Simulation summary

We ran DFT-r2SCAN on rhombohedral Ga2NAs [R3m] (+1.6% equibiaxial strain in (0001)) and found that its perpendicular strain ε_⊥ along the (0001) normal is -0.800 %.